crystal, symmetry, case, theory, remark, result
Bi1.25Sb0.75S3, "Pnma, no. 62", random solid solution, r2SCAN+rVV10, -, energy of mixing 0.7 meV/atom; regular-solution interaction parameter 0.007 eV per shared site; mass density 5.96 g/cm^3; relative volume deviation from Vegard's law 0.2 %
Hg0.933Ge0.067Te, "F-43m, no. 216", random solid solution, r2SCAN+rVV10, -, energy of mixing 2.7 meV/atom; regular-solution interaction parameter 0.087 eV per shared site; mass density 7.70 g/cm^3; relative volume deviation from Vegard's law -1.1 %
Ga1.25As0.75O3, C2/m, random alloy, DFT (r2SCAN), "The cell didn't keep the structure that is given, since its atoms moved up to 1.5 Å from their sites, so its values are those of a distorted form", energy of mixing 59.2 meV/atom; regular-solution interaction parameter 0.631 eV per shared site; mass density 5.21 g/cm^3; relative volume deviation from Vegard's law -2.3 %
YTi0.625Al0.375O3, Pnma, random alloy, r2SCAN+U, -, energy of mixing 15.0 meV/atom; regular-solution interaction parameter 0.321 eV per shared site; total spin moment per atom 0.12 μB per atom; mass density 5.28 g/cm^3; relative volume deviation from Vegard's law 0.5 %
CuIn0.25Ga0.75Se2, "I-42d, no. 122", random solid solution, DFT (r2SCAN), -, energy of mixing 4.1 meV/atom; regular-solution interaction parameter 0.088 eV per shared site; mass density 5.58 g/cm^3; relative volume deviation from Vegard's law 0.0 %
Mg1.762Pd0.238Si, "Fm-3m, no. 225", random solid solution, DFT (r2SCAN), -, energy of mixing 66.7 meV/atom; regular-solution interaction parameter 0.954 eV per shared site; total spin moment per atom 0.00 μB per atom; mass density 2.61 g/cm^3; relative volume deviation from Vegard's law -0.3 %
In3.833Sc2.167WO12, R-3, random alloy, DFT (r2SCAN), -, energy of mixing 14.0 meV/atom; regular-solution interaction parameter 0.192 eV per shared site; mass density 6.67 g/cm^3; relative volume deviation from Vegard's law 0.2 %
Nb0.75Zr0.25B2, "P6/mmm, no. 191", random solid solution, DFT (r2SCAN), -, energy of mixing 2.9 meV/atom; regular-solution interaction parameter 0.046 eV per shared site; mass density 6.67 g/cm^3; relative volume deviation from Vegard's law -0.2 %
Ti0.75V0.25O2, "Pbca, no. 61", random solid solution, DFT (r2SCAN), -, energy of mixing 9.7 meV/atom; regular-solution interaction parameter 0.156 eV per shared site; total spin moment per atom 0.08 μB per atom; mass density 4.21 g/cm^3; relative volume deviation from Vegard's law 0.2 %
Sc5Ge1.5Ga1.5, P63/mcm, random alloy, DFT (r2SCAN), -, energy of mixing -10.1 meV/atom; regular-solution interaction parameter -0.108 eV per shared site; mass density 4.43 g/cm^3; relative volume deviation from Vegard's law 0.0 %
Co0.5Mn0.5Si, "P213, no. 198", random solid solution, DFT (r2SCAN), -, energy of mixing 29.2 meV/atom; regular-solution interaction parameter 0.234 eV per shared site; total spin moment per atom 0.52 μB per atom; mass density 6.35 g/cm^3; relative volume deviation from Vegard's law -0.4 %
Zn0.5Mg0.5Al2O4, Fd-3m, random alloy, DFT (r2SCAN), -, energy of mixing -0.7 meV/atom; regular-solution interaction parameter -0.020 eV per shared site; mass density 4.10 g/cm^3; relative volume deviation from Vegard's law 0.0 %
CaV0.625Zr0.375O3, "Pnma, no. 62", random solid solution, r2SCAN+U, -, energy of mixing 23.9 meV/atom; regular-solution interaction parameter 0.510 eV per shared site; mass density 4.40 g/cm^3; relative volume deviation from Vegard's law 0.7 %
Cr3Ge0.75Ir0.25, "Pm-3n, no. 223", random solid solution, DFT (r2SCAN), -, energy of mixing -6.5 meV/atom; regular-solution interaction parameter -0.138 eV per shared site; mass density 8.10 g/cm^3; relative volume deviation from Vegard's law 3.1 %
Pt0.952W0.048Se2, "P-3m1, no. 164", random solid solution, r2SCAN+rVV10, -, energy of mixing 20.2 meV/atom; regular-solution interaction parameter 1.339 eV per shared site; mass density 9.13 g/cm^3; relative volume deviation from Vegard's law 1.0 %
Ti0.5Sn0.5S2, "Fd-3m, no. 227", random solid solution, DFT (r2SCAN), -, energy of mixing 45.3 meV/atom; regular-solution interaction parameter 0.543 eV per shared site; mass density 3.72 g/cm^3; relative volume deviation from Vegard's law 1.4 %